Q: What does r2SCAN give for Fe<sub>2</sub>FrS<sub>3</sub> (space group Cmcm)?
A: The mean field temperature is 1890 K, the Curie Weiss temperature is -1490 K, the magnon bandwidth is 283 meV and the fastest magnon speed is 94 km/s.